We ran r2SCAN meta-GGA on alpha-ThSi2-type LaGe2 (space group I4_1/amd, tetragonal) and found that its conventional cell volume (Z = 4) is 289.4 Å³ and its volume per atom is 24.12 Å³.

We ran r2SCAN meta-GGA on K4Ag2SbBi (space group Amm2, orthorhombic) and found that its conventional cell volume (Z = 2) is 560.0 Å³ and its volume per atom is 35.00 Å³.

When HfTiSi2S8 (space group I-4m2) is calculated with r²SCAN+D3(BJ)-ATM, the conventional cell volume is 477.9 Å³, the number of formula units Z is 2 and the volume per atom is 19.91 Å³.

When GeO2 (space group C2221) is calculated with PET-OMAD-S (machine-learned potential), the conventional cell volume (Z = 8) is 392.2 Å³.

We ran DFT-LDA on Ge4C (space group C2/m) and found that its conventional cell volume is 343.5 Å³, its number of atoms in the cell is 20 and its volume per atom is 17.17 Å³.

We ran PET-OMat (a learned potential that was trained on PBE), at its own relaxed structure and not DFT's on GaPd2 (space group Pnma, orthorhombic) and found that its conventional cell volume (Z = 4) is 180.5 Å³.

We ran HSE06 hybrid DFT on Be2PH (space group R-3m) and found that its conventional cell volume (hexagonal axes, Z = 3) is 144.1 Å³ and its volume per atom is 12.01 Å³.

We ran r²SCAN+rVV10 on CaSn2P2 (space group P63/mmc) and found that its conventional cell volume (Z = 2) is 286.7 Å³.

We ran r2SCAN meta-GGA on Hf2Au2O5 (space group P2_1/c, monoclinic) and found that its conventional cell volume (Z = 8) is 920.9 Å³.

When TiRa2O4 (space group Cmcm, orthorhombic) is calculated with r²SCAN+rVV10, the conventional cell volume is 455.8 Å³, the number of atoms in the cell is 28 and the volume per atom is 16.28 Å³.

When ZrRh2Zn (space group Fm-3m) is calculated with DFT (PBEsol), the conventional cell volume is 240.9 Å³ and the number of atoms in the cell is 16.

We ran r²SCAN+U on Cr8ZnCu7O32 (space group P-1, triclinic) and found that its conventional cell volume (Z = 1) is 564.0 Å³.

When Rh4Co3SrO12 (space group Im-3, cubic) is calculated with PBE+U, the conventional cell volume (Z = 2) is 420.4 Å³.

When Te7Se5 (space group P1) is calculated with PBE+D3(BJ), the conventional cell volume is 346.2 Å³ and the number of formula units Z is 1.

We ran r²SCAN+rVV10 on NaB3O5 (space group P2_1, monoclinic) and found that its conventional cell volume is 169.9 Å³ and its number of formula units Z is 2.

When B1 TaC is calculated with HSE12, the conventional cell volume (Z = 4) is 87.80 Å³ and the volume per atom is 10.98 Å³.